Simulation summary

monoclinic BiGaTa2Se8 (bismuth gallium tantalum selenide) [P2] by PBE+D3(BJ) => unit cell volume 294.0 Å³, number of formula units Z 1
orthorhombic Be3PN [I212121] by r2SCAN meta-GGA => unit cell volume (20 atoms) 190.4 Å³, volume per atom 9.520 Å³
orthorhombic intermetallic V5Au [Cmmm] by r2SCAN+SOC => volume of the unit cell 165.5 Å³, number of formula units Z 2, volume per atom 13.79 Å³
tetragonal intermetallic Ag3Cu [I4/mmm] by DFT (PBEsol) => cell volume (Z = 2) 123.2 Å³
triclinic Sr6O14 [P-1] by r2SCAN meta-GGA => cell volume 293.6 Å³, number of atoms in the cell 20
tetragonal intermetallic ZrTa5Pt2 [P-4m2] by MACE-MPA-0 (machine-learned potential) => unit-cell volume (Z = 1) 140.4 Å³, volume per atom 17.54 Å³
Ta3WNi2 [Fmm2] by MACE-MPA-0 (machine-learned potential) => unit cell volume 365.8 Å³, number of formula units Z 4, volume per atom 15.24 Å³
trigonal intermetallic Co2PdPt3 [P-3m1] by r2SCAN meta-GGA => cell volume V (Z = 2) 168.8 Å³